Within DFT-PBEsol, cubic Tl$_3$AsO$_4$ in #218 is found to have an energy of formation of -1.0 eV/atom.
Within rMS-RPBEl, orthorhombic La$_4$Au$_2$Zn$_5$Ag in #42 (remark: doubtful: it includes the strain energy of another functional's geometry) is found to have an energy of formation of -0.5 eV/atom.
Within DFT (r2SCAN), orthorhombic Tb$_2$MgS$_4$ in #29 is found to have an energy of formation of -2.2 eV/atom.
cubic Rb$_2$KInH$_6$ in #225 was studied in DFT (r2SCAN), where its energy of formation equals -0.2 eV/atom.
SrCaSc2Sb2O2 in Pmm2 was studied in rVV10, where its energy of formation equals -2.1 eV/atom.
SrLu2S2H4 in I4/mmm was studied in SOGGA, where its energy of formation equals -1.1 eV/atom.
monoclinic BaAgI$_2$Br in #5 was studied in DFT-PBEsol, where its energy of formation equals -1.4 eV/atom.
Within DFT (r2SCAN), orthorhombic Sr$_3$AuSi$_2$ in #62 is found to have an energy of formation of -0.5 eV/atom.